Calculations on Ca3P2 (space group No. 206) with DFT (r2SCAN) yield an energy of formation of -1.32 eV/atom. When Ca3P2 (phase not stated) is measured, the formation enthalpy is -506 kJ/mol (single crystal, 298 K).
Calculations on C11H12ClNO4 (space group No. 2) with r2SCAN+rVV10 yield an electrons per atom (filled shells, C 2p) of 2.6, a band centre from the valence band top (filled shells, C 2p) of -5.09 eV, an electrons per atom (filled shells, H 1s) of 0.6, a band centre from the valence band top (filled shells, H 1s) of -5.93 eV, an electrons per atom (filled shells, O 2p) of 4.7 and a band centre from the valence band top (filled shells, O 2p) of -4.27 eV.
Calculations on Y6CoBr10 (space group No. 2) with r2SCAN+rVV10 yield a nearest neighbours (Y–Co) of 2.51 Å and a nearest neighbours (Y–Br) of 2.78 Å.
With hybrid DFT (HSE06), we obtain for NaLaBi2O6 (space group No. 146) a volume of 15.4 Å³/atom.